1. tetragonal Cl2O3SiSr2 (space group I4/m, #87): r2SCAN meta-GGA magnetic moment 0.00 μB/formula unit
2. monoclinic O8Ta2VZn2 (space group C2/c, #15): PBE+U net moment 0.00 μB/formula unit